ordered Cs0.5Na0.5H (Cmcm) was studied in DFT (r2SCAN), where its cell volume V equals 380.3 Å³, its number of atoms in the cell equals 16 and its volume per atom equals 23.77 Å³.
Sr2TiSnO6 (Fm-3m) was studied in AM05+U, where its cell volume (Z = 4) equals 512.6 Å³.
Within EAM (force field), WCu5 (P6322) is found to have a unit-cell volume of 150.0 Å³, a number of formula units Z of 2 and a volume per atom of 12.50 Å³.
Within MACE-MPA-0+D3(BJ) (machine-learned potential), AlInO3 (R3c) is found to have a conventional cell volume (hexagonal axes) of 309.7 Å³ and a number of formula units Z of 6.
CdGeK2S4 (I-4) was studied in rev-vdW-DF2, where its cell volume (Z = 2) equals 428.0 Å³ and its volume per atom equals 26.75 Å³.
CIn2S (R3m) was studied in DFT-PBEsol, where its cell volume (hexagonal axes) equals 247.2 Å³, its number of atoms in the cell equals 12 and its volume per atom equals 20.60 Å³.
CsRbPbZn2S4 (Cm) was studied in PET-OMAD-S (machine-learned potential), where its cell volume V equals 470.8 Å³ and its number of formula units Z equals 2.
Within SevenNet-0 (machine-learned potential), GeSiO4 (I-4) is found to have a volume of the conventional unit cell of 192.7 Å³ and a number of formula units Z of 2.